We ran r2SCAN+rVV10 on amorphous Hf70Ta30 oxide (remark: a learned potential made the glass) and found that its harmonic heat capacity (500 K) is 0.326 J/(g K) and its harmonic heat capacity (600 K) is 0.338 J/(g K).
When amorphous Sn52Ge30In18 oxide is calculated with r2SCAN+rVV10 (remark: a learned potential made the glass), the harmonic heat capacity (500 K) is 0.476 J/(g K) and the harmonic heat capacity (600 K) is 0.493 J/(g K).